{"formula": "YTi4N5", "sg": "R-3m", "xc": "r2SCAN", "unit cell volume (hexagonal axes, 30 atoms) [Å³]": 309.6, "volume per atom [Å³]": 10.32}
{"formula": "Ta2NbIn", "sg": "P4/mmm", "xc": "r2SCAN", "unit cell volume [Å³]": 75.16, "number of atoms in the cell": 4}
{"formula": "MnTe", "sg": "P63/mmc", "xc": "LDA", "unit cell volume (4 atoms) [Å³]": 69.65, "volume per atom [Å³]": 17.41}
{"formula": "orthorhombic BaCu₂Al₅", "sg": "Immm, #71", "xc": "r2SCAN", "unit cell volume [Å³]": 299.2, "number of formula units Z": 2}